| formula | space group | case | functional | remark | result | observed |
|---|---|---|---|---|---|---|
| Gd2ZnTiO6 | P21/c | - | r²SCAN+U+rVV10 | - | largest atomic magnetic moment 6.85 μB; volume magnetization μ0M 0.00 T; min(E_non-FM) − EFM -2 meV per magnetic atom | - |
| YZnIn2 | P4/mmm | Sc atom occupying an Y lattice site, on 1 of 8 sublattice sites | SG4 | doubtful: it includes the strain energy of another functional's geometry | substitution energy E_sub 0.29 eV | - |
| Au2SiS3 | Cmc21 | - | r²SCAN+rVV10 | - | incompressibility 28 GPa | - |
| CaC2S2O6F6 | R-3 | - | r²SCAN+rVV10 | - | elastic modulus c15 1.3 GPa | - |
| wurtzite ZnTe | - | - | r²SCAN+rVV10 and r²SCAN | - | elastic modulus c11 87.4 GPa; elastic modulus c12 38.8 GPa; elastic modulus c13 27.8 GPa; elastic modulus c33 106 GPa; elastic modulus c44 20.2 GPa | - |
| LaScAg2Sn2 | P3m1 | - | r2SCAN meta-GGA | - | optical dielectric constant (real part, 633 nm) 2.2; Im(ε) at 633 nm 21 | - |
| Mg6GeO8 | Fm-3m | Al atom occupying a Mg lattice site, at the chemical potential limit most favorable to the defect | r²SCAN with HSE06 band edges | further charges may be stable | E_form at the VBM (q = +1) -2.74 eV; E_form at the VBM (q = -1) 9.36 eV | - |
| BaIr2Al9 | P6/mmm | 193Ir Mössbauer spectrum | r2SCAN meta-GGA | - | isomer shift (IS) at the Ir site relative to Ir metal 0.95 mm/s | - |
| α-LiNH2 | I-4 | - | r2SCAN meta-GGA | - | formation enthalpy -0.56 eV per atom | formation enthalpy = -179.5 kJ/mol (single crystal, 298 K) |
| Y6NiBi2 | P-62m | - | r²SCAN+rVV10 | - | theoretical band-gap energy 0.00 eV | - |
| Nb2MoRh | P4/mmm | - | r2SCAN meta-GGA | - | lightness in the CIE L*a*b* color space 85; a* coordinate in CIELAB color space 0.00; colour coordinate b* 7; C* 7 | - |
| MgFeSn2 | Cmcm | - | r2SCAN meta-GGA | - | free-carrier plasma frequency 2.96 eV; RMS Fermi velocity 3.77 ×10⁵ m/s; ρ0λ product 22.9 ×10⁻¹⁶ Ω m²; minimum unscreened plasma frequency 2.60 eV; ħω_p (max) 3.32 eV; ρλ product along the best axis 17.7 ×10⁻¹⁶ Ω m² | - |
| In2GaN2As | P3m1 | - | PET-OMAD-S (machine-learned potential) | - | lowest zone-centre optic mode frequency (negative when imaginary) 39.56 1/cm | - |
| (110) BaLa8Ir4 surface | C2/m | t_film = 12.3 Å | r2SCAN meta-GGA | - | electronic density of states near the Fermi level (within about 0.2 eV) 0.825 states/eV per atom | - |
| TiV6W | Amm2 | - | r2SCAN meta-GGA | - | logarithmic derivative of the magnetic moment with respect to volume 4.88; bulk modulus −V(∂P/∂V) 157 GPa | - |
| (101) Y5SbTe5 surface | C2/m | top layer Y5SbTe5, then Y5SbTe5 | r²SCAN+rVV10 | - | workfunction 3.48 eV | - |